Calculated properties

a HoMg (110) [Pm-3m]/BaGeF6 (11-20) [R-3m] junction was studied in r2SCAN+rVV10 (remark: this method failed a lab check: work of separation), where its work of separation equals 2.17 J/m².

Within r2SCAN+rVV10, cesium rubidium zirconium chloride (CsRbZrCl6) (space group P-31c, #163) is found to have an electron mass (in the ab plane) of 22 m_e and an electron mass (along c) of 15 m_e.

Nb3W intermetallic (space group Pm-3n, #223) was studied in DFT-HSE06, where its density of states within about 0.4 eV of the Fermi level equals 0.952 states/eV per atom, its highest zone-centre vibration of the computed cell equals 243.6 cm⁻¹ and its energy of mixing from W and Nb in the Pm-3n structure equals -17.99 meV/atom.

MgNi2AsP (space group Fmm2, #42) was studied in HSE12, where its volume equals 14.0 Å³ per atom.

Within DFT-PBEsol, Cd2PCl (space group R3m, #160) is found to have a formation energy of -0.34 eV per atom.

A Cr-on-La substitution in melt-quenched amorphous La2O3 (mean over sites, Fermi level at the valence band's top, against bcc Cr and double hcp La) was studied in DFT-r2SCAN (remark: the same calculation in HSE06 failed its lab check; a learned potential made the glass), where its formation energy (charge +3) equals 0.27 eV, its formation energy (charge +2) equals 0.82 eV, its formation energy (charge +1) equals 1.92 eV, its formation energy (charge 0) equals 3.83 eV and its formation energy (charge -1) equals 6.46 eV.

Within DFT-r2SCAN, reidite (ZrSiO4) is found to have an electronic permittivity of 4.22, an ionic permittivity of 10.7, a refractive index of 2.06, a birefringence of 0.011, a reflectance below the gap of 0.119 and an electronic polarisability of 7.31 Å³ per formula unit. Experiment gives ZrSiO4 (phase not stated) an electronic permittivity of 3.8 (from refractive index squared). Experiment gives ZrSiO4 (zircon) a refractive index of 1.923 (at 589 nm, birefringent). Experiment gives ZrSiO4 (zircon, I41/amd) a size of the birefringence of 0.055 (single crystal, visible).

Within DFT-r2SCAN, ScGeTaO6 (space group P42nm, #102) is found to have a powder d of 2.64 pm/V, a largest d with pump and harmonic polarised alike of 4.67 pm/V and a Miller ratio of 0.056 pm/V.

Within DFT-r2SCAN, TiAuAl intermetallic (space group P63/mmc, #194) is found to have a net magnetic moment of 0.00 μB per atom.

sodium mercury osmium oxide (NaHg2OsO4) (space group I-4m2, #119) was studied in r2SCAN+rVV10, where its electron density of states mass equals 7.9 m_e, its effective density of conduction states at 300 K equals 5.6e+20 per cm³, its distance to the next conduction band of its spin equals 0.32 eV, its hole mass equals 17 m_e, its hole density of states mass equals 11 m_e and its effective density of valence states at 300 K equals 9.5e+20 per cm³.

Within r2SCAN with spin–orbit coupling, n-type carriers in stannite Cu2ZnSnSe4 (remark: The undoped crystal's own electrons and holes change the coefficient by 10 μV/K or more up to 10¹⁸ per cm³ at 300 K, up to 10¹⁹ at 600 K and up to 10²⁰ at 900 K, and the second set's often at heavier doping and lower temperature too. Those values hang on the gap, and on giving electrons and holes the same relaxation time. r2SCAN usually makes a gap too narrow. HSE06 gives these bands a gap of 0.57 eV) is found to have a Seebeck coefficient at 300 K (doping 1e+18 per cm³) of -78 μV/K, a Seebeck coefficient at 300 K (doping 1e+19 per cm³) of -81 μV/K and a Seebeck coefficient at 300 K (doping 1e+20 per cm³) of -63 μV/K.

Within DFT-r2SCAN, ScMg2Rh3 intermetallic (space group P4/mmm, #123) is found to have a shear modulus of 66 GPa and a Young's modulus of 169 GPa.

The (110) surface of NdIrSi (space group P213) (ending in NdIrSi over Ir) was studied in DFT-r2SCAN, where its work function equals 3.89 eV.

Al8N5P3 (space group P3m1) was studied in DFT-PBEsol, where its lowest optical phonon at the zone centre (negative if imaginary) equals 45.84 cm⁻¹.

Within r2SCAN+U+rVV10, iron chromium chloride (Fe2CrCl8) (space group Cm, #8) is found to have a hole mass (at 12° from c) of 5.5 m_e, a hole mass (along b) of 26 m_e and a hole mass (at 12° from the normal to the bc plane) of 36 m_e.

Within DFT-r2SCAN, magnesium lanthanum zirconium oxide (MgLa2ZrO6) (space group R3, #146) (remark: doubtful) is found to have a lowest optical phonon at the zone centre (negative if imaginary) of -41.74 cm⁻¹, a mean electronic relative permittivity of 4.443, a long-wavelength refractive index (mean over directions) of 2.108 and a birefringence (extraordinary less ordinary index) of -0.105.

Pt2TiIn intermetallic (space group Pmmn, #59) was studied in DFT-r2SCAN, where its interband ε2 (3 eV) equals 18 and its interband ε2 (5 eV) equals 9.3.

Within DFT-r2SCAN, TmWO4Cl (space group P-1) (at 300 K) is found to have a median free path (heat carriers) of 22 nm, a median speed (heat carriers) of 2.2 km/s and a median lifetime (heat carriers) of 8.9 ps.

strontium gold arsenide (Sr2Au3As) (space group Fmmm, #69) was studied in DFT-r2SCAN, where its density equals 9.25 g/cm³, its energy above competing phases equals 36 meV/atom, its cohesive energy equals 3.67 eV/atom and its states at Fermi level equals 0.31 per eV per atom.

silver magnesium fluoride (AgMgF3) (space group R-3, #148) was studied in r2SCAN with spin–orbit coupling, where its valence spin splitting equals 0.00 meV, its valence spin splitting coefficient α equals 0.00 eV Å, its conduction spin splitting equals 0.00 meV and its conduction spin splitting coefficient α equals 0.00 eV Å.

Within r2SCAN+rVV10 and r2SCAN, CHKN4O (space group P21/c, #14) is found to have a strongest infrared line of 2809 cm-1, a strongest infrared line's intensity of 3629 km/mol, a total infrared intensity of 5594 km/mol and a highest polar longitudinal frequency of 2928 cm-1.

Within DFT-r2SCAN, cerium iron silicide (CeFe9Si4) (space group I4/mcm, #140) is found to have a states at the Fermi level of 0.76 per eV per atom.

Within MACE-MPA-0 (machine-learned potential), rubidium manganese phosphide (RbMnP) (space group P4/nmm, #129) is found to have a formation energy of -0.44 eV per atom.

Within DFT-r2SCAN, Mg14CdZnO16 (space group Pmmm) (at 300 K) is found to have a frequency below which heat is carried (50%) of 66 cm-1 and a frequency below which heat is carried (90%) of 271 cm-1.

MgGe2O5 (space group P-1, #2) was studied in DFT-r2SCAN, where its rms displacement at 298 K (Mg, a) equals 0.070 Å, its rms displacement at 298 K (Mg, b) equals 0.069 Å, its rms displacement at 298 K (Mg, c) equals 0.099 Å, its rms displacement at 298 K (Ge, a) equals 0.057 Å, its rms displacement at 298 K (Ge, b) equals 0.056 Å and its rms displacement at 298 K (Ge, c) equals 0.055 Å.

Within DFT-r2SCAN, Gd2Ge2O7 (space group P1, #1) is found to have an electrons per atom (filled shells, Ge 4p) of 1.0, a band centre from the valence band top (filled shells, Ge 4p) of -3.94 eV, an electrons per atom (filled shells, O 2p) of 5.0 and a band centre from the valence band top (filled shells, O 2p) of -2.24 eV.

Ca4PSbO (space group I4mm, #107) was studied in SevenNet-0 (machine-learned potential) (remark: without LO-TO splitting), where its highest zone-center phonon frequency equals 304 cm⁻¹.

Within r2SCAN+rVV10 shifted to the HSE06 gap, thallium yttrium uranium selenide (Tl2YUSe4) (space group P2/m, #10) is found to have a refractive index at long wavelengths of 3.03, an electronic permittivity of 9.17, a refractive index at 589 nm of 2.53, a birefringence at long wavelengths of 0.485, a birefringence at 589 nm of 0.756 and an onset of direct absorption at 1 per μm of 1.02 eV.

Ca3(BO3)As (space group P63/mmc, #194) was studied in DFT-r2SCAN (remark: without LO-TO splitting), where its highest zone-center phonon frequency equals 1299 cm⁻¹.

Within DFT-r2SCAN, NiRh5Zn6 intermetallic (space group Immm, #71) is found to have a states at the Fermi level per eV per atom of its element (Ni 3d) of 0.67, a states at the Fermi level per eV per atom of its element (Rh 4d) of 0.67 and a states at the Fermi level per eV per atom of its element (Zn 3d) of 0.020.

Within r2SCAN+D4, a (312)-oriented TeO2 surface (space group I-42d, #122) is found to have a surface energy of 0.45 J/m².

Within r2SCAN+rVV10, silver indium tin selenide (AgInSnSe4) (space group I-4, #82) (at 600 K) is found to have a median free path (heat carriers) of 29 nm, a median speed (heat carriers) of 1.6 km/s and a median lifetime (heat carriers) of 15 ps.